Ag15InSn4 in P4/mmm | DFT (r2SCAN) | volume of the conventional unit cell (20 atoms): 375.2 Å³
SnGe2O6 in C2/m | hybrid DFT (HSE06) | volume of the conventional unit cell (Z = 2): 194.9 Å³
Sr3Al in P4/mmm | HSE12s | volume of the conventional unit cell (Z = 1): 173.7 Å³ | volume per atom: 43.42 Å³
rock-salt yttrium arsenide in Fm-3m | MACE-MPA-0 (machine-learned potential) | volume of the conventional unit cell: 199.6 Å³ | number of atoms in the cell: 8
KNi2Se2 in I4/mmm | DFT (PBEsol) | volume of the conventional unit cell (10 atoms): 191.9 Å³
BaGaAlSe4 in P4/nbm | MS0 | volume of the conventional unit cell (Z = 2): 415.9 Å³
zinc-blende magnesium telluride | DFT (PBEsol) | volume of the conventional unit cell: 267.2 Å³ | number of formula units Z: 4
SrSi6 in P4/mmm | PET-OMat-S (machine-learned potential) (remark: doubtful: it relaxed to a cell whose proportions differ from the given one's by over 8%) | volume of the conventional unit cell: 136.2 Å³ | number of atoms in the cell: 7 | volume per atom: 19.46 Å³
C6H10Cl4N4Ni in P-1 | r2SCAN+D3(BJ) | volume of the conventional unit cell (Z = 1): 297.5 Å³
Ta3SbO8F4 in Fmmm | SevenNet-0 (machine-learned potential) | volume of the conventional unit cell (64 atoms): 974.7 Å³
GeSi5 in P3m1 | DFT (r2SCAN) | volume of the conventional unit cell: 245.9 Å³ | number of atoms in the cell: 12
VCoSi in Pnma | CHGNet 0.3.0 (machine-learned potential) | volume of the conventional unit cell: 144.3 Å³ | number of formula units Z: 4
nickel monoaluminide in P-6m2 | PET-OMat-S (machine-learned potential) | volume of the conventional unit cell (Z = 1): 25.00 Å³
Na4InRh3Se8 in R-3m | DFT (PBEsol) | volume of the conventional unit cell (hexagonal axes): 1008 Å³ | number of atoms in the cell: 48
BiCo2F9 in C2 | r2SCAN+U | volume of the conventional unit cell (Z = 2): 329.3 Å³
Cu4Zr2Se3S3 in Cm | PET-OMat-S+D3(BJ) (machine-learned potential) | volume of the conventional unit cell: 456.6 Å³ | number of formula units Z: 2
cubic perovskite cesium tin chloride | AM05 | volume of the conventional unit cell: 173.0 Å³ | number of formula units Z: 1
H20Si17O7F14 in P1 | r2SCAN+rVV10 | volume of the conventional unit cell: 839.3 Å³ | number of formula units Z: 1
TaV3Nb2Ru2 in Fmmm | hybrid DFT (HSE06) | volume of the conventional unit cell (Z = 4): 473.6 Å³
alpha-cristobalite silica | Vashishta (force field) | volume of the conventional unit cell (12 atoms): 162.5 Å³ | volume per atom: 13.55 Å³
ZrNbMoN5 in P-1 | DFT (r2SCAN) | volume of the conventional unit cell (Z = 4): 426.9 Å³
Ti4NbN4 in I4/m | DFT (r2SCAN) | volume of the conventional unit cell: 191.7 Å³ | number of formula units Z: 2
HgTlBiSnBr4 in Cm | HSEsol | volume of the conventional unit cell: 571.9 Å³ | number of atoms in the cell: 16
Sn3SSe5 in R3 | PET-OMAD-S+D3(BJ) (machine-learned potential) | volume of the conventional unit cell (hexagonal axes, 27 atoms): 621.2 Å³
InAlO3 in R32 | SevenNet-0 (machine-learned potential) | volume of the conventional unit cell (hexagonal axes): 327.4 Å³ | number of atoms in the cell: 30
ZrLi in Pm-3m | WC | volume of the conventional unit cell: 36.83 Å³ | number of formula units Z: 1
Ni2Ge in P63/mmc | HSE12+SOC | volume of the conventional unit cell (6 atoms): 68.20 Å³
RbAg2PS4 in I-42m | r2SCAN+D3(BJ) | volume of the conventional unit cell: 362.8 Å³ | number of atoms in the cell: 16 | volume per atom: 22.67 Å³
CaTa2O4 in Pmm2 | DFT (r2SCAN) | volume of the conventional unit cell: 88.34 Å³ | number of formula units Z: 1 | volume per atom: 12.62 Å³
Ti2Ni2Be15 in R-3m | DFT (r2SCAN) | volume of the conventional unit cell (hexagonal axes): 515.3 Å³ | number of atoms in the cell: 57
thortveitite-type cobalt pyroarsenate | hybrid DFT (HSE06) | volume of the conventional unit cell (Z = 2): 264.2 Å³ | volume per atom: 12.01 Å³
edgarbaileyite (Hg6Si2O7) | DFT (r2SCAN) | volume of the conventional unit cell (Z = 2): 511.8 Å³